Computed values

* intermetallic SrYCu₂ in No. 123: r²SCAN field gradient Vzz (Sr) -5.09 ×10²¹ V/m², field gradient's asymmetry (Sr) 0.00, quadrupole coupling size (Sr) 37.6 MHz, highest NQR line (Sr) 6.26 MHz, field gradient Vzz (Y) 5.53 ×10²¹ V/m², field gradient's asymmetry (Y) 0.00
* Y3Zr2NbN6 in C2/m: r²SCAN field gradient Vzz (Zr) 0.45 ×10²¹ V/m², field gradient's asymmetry (Zr) 0.34, quadrupole coupling size (Zr) 1.93 MHz, highest NQR line (Zr) 0.565 MHz, field gradient Vzz (Nb) -1.45 ×10²¹ V/m², field gradient's asymmetry (Nb) 0.29